First-principles data

Compound & Space group & Theory & Remark & Result \\
\hline
MgBeF4 & Cmcm & r²SCAN+rVV10 & - & unit-cell volume 248.2 Å³; number of formula units Z 4 \\
Ag5IO6 & R-3c & r²SCAN+rVV10 & - & unit cell volume (hexagonal axes) 963.4 Å³; number of formula units Z 6; volume per atom 13.38 Å³ \\
A-type Y2O3 & - & r²SCAN & - & unit cell volume (Z = 1) 67.66 Å³ \\
ZrSSe & Cm & rev-vdW-DF2 & - & unit cell volume (18 atoms) 429.7 Å³; volume per atom 23.87 Å³ \\
FeCoNi & I4mm & EAM (force field) & - & unit cell volume (6 atoms) 67.22 Å³ \\
ZrHf3N4 & C2/m & PET-OMat-S (machine-learned potential) & - & unit cell volume 188.4 Å³; number of formula units Z 2; volume per atom 11.78 Å³ \\
Ba3Mo2O8 & C2 & r²SCAN+U & - & unit cell volume (26 atoms) 439.4 Å³ \\
K2V3O8 fresnoite & - & r²SCAN+U & - & unit cell volume 415.7 Å³; number of formula units Z 2 \\
ordered In2Sb0.5As2.5 & Imm2 & GGA-PBEsol & - & conventional cell volume 587.5 Å³; number of atoms in the cell 20; volume per atom 29.38 Å³ \\
PtO2F & C2221 & r²SCAN & doubtful: two programs disagree under PBEsol & unit cell volume 216.3 Å³; number of atoms in the cell 16 \\
WPd4 & I4/m & MACE-MPA-0 (machine-learned potential) & - & volume of the conventional unit cell 152.5 Å³; number of atoms in the cell 10; volume per atom 15.25 Å³ \\
Nb5N6 & P63/mcm & MACE-MPA-0 (machine-learned potential) & - & volume of the conventional unit cell (22 atoms) 248.7 Å³ \\